Heusler MgNi2In (Fm-3m) by LAK → mean atomic volume 15 A^3/atom
Co3CuNi4 (P4/mmm) by r2SCAN → formation enthalpy 0.0 eV per atom
LaFe2Al5 (Immm) by r2SCAN+SOC → local orbital moment on La for spin quantisation along the c axis -0.001 μ_B
Mn<sub>7</sub>C<sub>3</sub> (Pnma, no. 62) by r2SCAN → calculated VBM–CBM gap 0.0 eV
melilite-type ZnBa<sub>2</sub>Ge<sub>2</sub>O<sub>7</sub> by r2SCAN → maximum e<sub>33</sub> over all directions 0.10 C/m², maximum d<sub>33</sub> over all directions 1.4 pC/N, largest shear piezoelectric modulus d 4.0 pC/N, unsigned hydrostatic piezo coefficient d<sub>h</sub> 0.0 pC/N, maximum longitudinal piezoelectric voltage coefficient 17.4 mV m/N, largest electromechanical coupling k_t² 0.1 %
Pd<sub>6</sub>LuNaO<sub>8</sub> (Pm-3, no. 200) by HSE06 → calculated E<sub>g</sub>^dir 0.51 eV, calculated band gap with SOC 0.44 eV, calculated SOC-corrected minimum direct gap 0.44 eV
Ca2Sn (Pnma) by r2SCAN → calculated E<sub>g</sub>^dir 0.32 eV [measured: band gap = 0.9 eV (PbCl2 type)]
Hf4N3 (R-3m), spin-orbit: if heavy by Ziman's formula (on r2SCAN's electron-phonon coupling, with PBEsol's spin-orbit correction) → relative increase in electron-phonon resistivity with temperature at 300 K in r²SCAN (spin-orbit correction included, if any) 0.420 % per K
wurtzite GaN, complex formed by Cd incorporated on the Ga sublattice and O incorporated on the N sublattice (CdGa–ON) by HSE06 → total magnetization for charge state q = 0 0 μ_B
Hf<sub>5</sub>Sc<sub>3</sub>P<sub>8</sub> (R-3m, no. 166) by r2SCAN → ħω_p 5.17 eV, Fermi-surface rms average of v<sub>F</sub> 7.22 ×10⁵ m/s, λ × ρ<sub>0</sub> 14.1 ×10⁻¹⁶ Ω m², lowest free-carrier plasma energy 5.03 eV, maximum plasma frequency 5.24 eV, product of resistivity and electron mean free path along the most favourable axis 13.7 ×10⁻¹⁶ Ω m²
BaPt2P3 (P21/c), Se on P's site, site 4e at 0.07 0.12 0.57 by DD-RSH-CAM → trap level E<sub>t</sub> − E<sub>v</sub> (1+/0) 0.48 eV, trap depth E<sub>c</sub> − E<sub>t</sub> (1+/0) 0.01 eV
IrP<sub>2</sub> (P2<sub>1</sub>/c, no. 14), S incorporated on the P sublattice (SP), Wyckoff 4e, x = 0.34, y = 0.62, z = 0.13 by HSE06 (remark: further charges may be stable) → trap level E<sub>t</sub> − E<sub>v</sub> (1+/0) 1.14 eV, trap depth E<sub>c</sub> − E<sub>t</sub> (1+/0) 0.03 eV
Ta6WMo5 (Immm) by r2SCAN → bulk elastic modulus 244 GPa
YAuTe2 (Cm) by r2SCAN+rVV10 → ratio of bulk modulus to shear modulus 2.79, speed of sound (longitudinal) 2.51 km s⁻¹, speed of sound (transverse waves) 1.24 km s⁻¹, mean sound velocity v<sub>m</sub> 1.39 km s⁻¹, θ<sub>Debye</sub> 135 K, minimum lattice contribution to the thermal conductivity 0.29 W/mK
VYF<sub>5</sub> (C2/c, no. 15) by HSE06 → calculated E<sub>g</sub>^dir 3.81 eV
Pt<sub>5</sub>Se<sub>6</sub>Te<sub>4</sub> (P3m1, no. 156) by HSEsol → density of states within about 0.4 eV of the Fermi energy 0.256 states/eV per atom
Zn<sub>3</sub>Mg<sub>2</sub>SeTe<sub>4</sub> (R3m, no. 160) by LDA (remark: doubtful: it includes the strain energy of another functional's geometry) → formation enthalpy -0.5 eV per atom
CsCaP (P4/nmm), at 8 GPa by r2SCAN → frequency of the lowest Γ-point optical mode (negative values denote imaginary frequencies) 69.05 cm^-1, average ε<sub>∞</sub> 5.777, direction-averaged n(0) 2.404
orthorhombic CoYO<sub>3</sub>, conduction-band electrons by r2SCAN+U+SOC → highest power factor normalised by the relaxation time at 300 K 27 ×10¹⁰ W/(m K² s), highest power factor normalised by the relaxation time at 600 K 61 ×10¹⁰ W/(m K² s), highest power factor normalised by the relaxation time at 900 K 84 ×10¹⁰ W/(m K² s)
AgSeO3, Se(Ag)^{×} in a sheet, 20-atom supercell by HISS → density of states within about 0.4 eV of the Fermi energy 0.132 states/eV per atom
GdNiAl2 (Cmcm) by r2SCAN, quasi-harmonic to first order → mean linear thermal expansion coefficient at 300 K from r2SCAN 9.42 ppm/°C, mean linear CTE (300–1000 K, r2SCAN) 9.9 ppm/°C, mode-averaged Grüneisen parameter at 300 K calculated with the r²SCAN functional 1.17, constant-volume thermal pressure coefficient at 300 K from the r2SCAN functional 2.48 MPa/K
TiSnO4 (I41md) by r2SCAN → calculated density 5.66 g/cc, energy relative to competing phases 49 meV/atom, cohesive energy 5.74 eV per atom
HfCrSi (P4/nmm) by r2SCAN → magnetic moment per atom 0.0 μB/atom
TiHf2VO8 (C222), +2% biaxial strain in the (100) plane by OFR2 → density of states within about 0.4 eV of the Fermi energy 0.171 states/eV per atom, spin polarization near the Fermi level 96.55 %, maximum site-projected spin moment 0.948 μ_B